Calculations on tetragonal VTiHf2O8 in P-42m with MACE-MPA-0 (machine-learned potential) yield a conventional cell volume (Z = 1) of 126.6 Å³.
With r2SCAN+rVV10, we obtain for orthorhombic In5Rh3Y2 in Cmc21 a conventional cell volume (Z = 4) of 827.2 Å³ and a volume per atom of 20.68 Å³.
Calculations on L10 FeNi in P4/mmm with PBE yield a conventional cell volume of 22.98 Å³ and a number of atoms in the cell of 2.
With PBEsol, we obtain for trigonal SrBa2S3 in P-3m1 a conventional cell volume of 179.8 Å³ and a number of formula units Z of 1.
Calculations on monoclinic Sn2WZrSe4S4 in C2/m with r²SCAN yield a conventional cell volume of 608.4 Å³, a number of formula units Z of 2 and a volume per atom of 25.35 Å³.
With r2SCAN+rVV10, we obtain for tetragonal PdNiZr4 in P4/mmm a conventional cell volume (Z = 1) of 114.4 Å³.
With r²SCAN, we obtain for tetragonal Be3Pd2Ni in P4/mmm a conventional cell volume of 124.0 Å³, a number of formula units Z of 2 and a volume per atom of 10.33 Å³.
Calculations on InScSe3 in P63/mmc with LDA yield a conventional cell volume (Z = 2) of 255.2 Å³ and a volume per atom of 25.52 Å³.